Calculated properties

YRu2RhB2 (space group Cmmm), (010) surface, ending in YRh over B and, on the other side, ending in B over 2 Ru by r²SCAN => γ_avg 2.21 J/m², average of the principal surface stresses (mean of both faces, tension positive) 0.7 N/m
Mg2IrSi (space group P63/mmc) by r²SCAN => interband contribution to ε2 at 0.5 eV 1.4, interband contribution to ε2 at 0.75 eV 0.43, interband contribution to ε2 at 1 eV 6.2, interband contribution to ε2 at 1.25 eV 15, interband contribution to ε2 at 1.5 eV 16, interband contribution to ε2 at 2 eV 13
HfTiCSb (space group P-6m2) by r²SCAN => mean Bader atomic volume of hafnium 13.3 Å^3, mean Bader atomic volume of titanium 9.8 Å^3, mean Bader atomic volume of carbon 14.5 Å^3, mean Bader atomic volume of antimony 26.9 Å^3
NiSb3(PO4)6 (space group R3), (0001) surface, ending in Ni over 3 O, from the bulk band edges by r2SCAN+U => surface electron affinity χ 7.16 eV
Cs3RbCd4O2Se4 (space group P1) by GGA-PBEsol => electron effective mass 0.20 m0
GaMgF5 (space group P-1) by RPA@r2SCAN (remark: doubtful: it includes the strain energy of another functional's geometry) => formation energy per atom -3.07 eV per atom
BaAs2O6 (space group P-31m) by r²SCAN => formation energy per atom -1.91 eV per atom
Mg14CoAlO16 (space group Pmmm) by r2SCAN+U => conduction-band density-of-states effective mass 0.37 m0, conduction-band effective DOS at 300 K 5.7e+18 cm⁻³, ΔE to next CB (same spin) 2.36 eV, valence-band hole effective mass 8.1 m0, hole density-of-states effective mass 9.2 m0, valence band effective density of states Nv at 300 K 7e+20 cm⁻³
GaYS3 (space group Ama2), antisite sulfur on the gallium sublattice, in the growth that favours it most by r2SCAN+rVV10 with HSE06 band edges (remark: further charges may be stable) => defect formation energy E^f for a mid-gap Fermi level 1.31 eV
AlZnAsSe (space group R3m), aluminum vacancy, in the growth that favours it most by r2SCAN with HSE06 band edges => defect formation energy at the valence band maximum (q = +3) 1.60 eV, defect formation energy at the valence band maximum (q = +2) 2.39 eV, defect formation energy at the valence band maximum (q = 0) 3.43 eV, defect formation energy at the valence band maximum (q = -1) 4.25 eV, defect formation energy at the valence band maximum (q = -2) 5.27 eV, defect formation energy at the valence band maximum (q = -3) 7.11 eV
NH4H2PO3 (space group P21/c) by HSE06 => calculated direct band gap 8.43 eV, calculated band gap with SOC 8.37 eV
MgTe (space group P42/mnm), (100) surface, 7.8 Å film by HSE06 => surface electron affinity χ 2.85 eV
ordered Sn0.75Ge0.25O2 (space group Immm), (0 0 1) facet, terminated by 2 O, with Sn3GeO4 beneath, from the bulk band edges by r²SCAN => valence band maximum below the vacuum level 7.95 eV
K2NaScCl6 (space group P21/c) by r2SCAN+rVV10 => conduction-band density-of-states effective mass 10 m0, conduction-band effective DOS at 300 K 8.5e+20 cm⁻³, energy separation between the two lowest conduction bands 0.00 eV, valence-band hole effective mass 16 m0, hole density-of-states effective mass 22 m0, valence band effective density of states Nv at 300 K 2.6e+21 cm⁻³
MoSe2 (space group Pnnm) by SCAN => mean density of states in a window of roughly ±0.2 eV centred on EF 0.437 states/eV per atom
alpha-ZnP2O6 by r²SCAN => mean phonon frequency ⟨ω⟩ for Zn atoms 173 cm-1, mean phonon frequency ⟨ω⟩ for P atoms 640 cm-1, mean phonon frequency ⟨ω⟩ for O atoms 538 cm-1
RbAu5 (space group P6/mmm), (11-21) surface, ending in half a plane of Au over RbAu4 by r²SCAN => direction-averaged surface stress (tensile positive) 1.1 N/m
CdLiSBr (space group P3m1) by r2SCAN+rVV10 shifted to the HSE06 gap => direct absorption edge (α = 1 μm⁻¹) 2.98 eV, calculated absorption onset energy minus bandgap 0.02 eV, direct absorption edge (α = 10 μm⁻¹) 3.83 eV, linear absorption coefficient (direct transitions, 589 nm) 0.00 per μm, ideal solar cell efficiency for a 0.5 μm thick absorber with direct absorption only 4.7 %
ordered MgTe0.25Se0.75 (space group R3m), aluminum substituting for magnesium, site 3a at 0 0 0, in the growth that favours it most by r2SCAN+rVV10 with HSE06 band edges (remark: further charges may be stable) => defect formation energy at the valence band maximum (q = +1) -1.41 eV, defect formation energy at the valence band maximum (q = -1) 3.49 eV
Cu3Al (space group I4/mmm) by r²SCAN => elastic shear modulus 44 GPa, Young modulus 120 GPa; vs measured: Cu3Al (bcc, Im-3m): Young's modulus = 81.4 GPa (polycrystal, 873 K)
Ba2VO2F5 (space group P-1) by r²SCAN => formation energy relative to the convex hull 0.0 meV atom⁻¹, cohesive energy of the solid 5.48 eV per atom, crystallographic density Dx 4.70 g/cm³
Cs2Cu2PuO6 (space group R-3m) by HSE06 => calculated direct band gap 1.58 eV
BaSi7N10 (space group Pc), hydrogen interstitial defect, in the growth that favours it most by r2SCAN with HSE06 band edges => defect formation energy at the valence band maximum (q = +1) -1.49 eV, defect formation energy at the valence band maximum (q = -1) 4.68 eV
Zn16Zr (space group Cmcm) by r²SCAN => free-carrier plasma frequency 3.81 eV, √⟨v_F²⟩ 6.01 ×10⁵ m/s, resistivity–mean free path product (ρλ) 21.8 ×10⁻¹⁶ Ω m², lowest plasma frequency ωp 3.32 eV, largest principal plasma frequency 4.22 eV, best-axis ρλ 17.9 ×10⁻¹⁶ Ω m²